Simulation summary

Crystal  Space group  Theory  Result
Cu3InO3  P-1  r²SCAN  unit cell volume (Z = 2) 172.9 Å³
Mg$_3$AlSn$_4$  Pmmm  PET-MAD-S 1.6 (machine-learned potential)  cell volume (8 atoms) 182.1 Å³; volume per atom 22.76 Å³
VGe$_2$  P6$_2$22  HISS  cell volume V (9 atoms) 124.8 Å³
SrHfP6  Cm  GGA-PBE  cell volume 323.1 Å³; number of formula units Z 2; volume per atom 20.20 Å³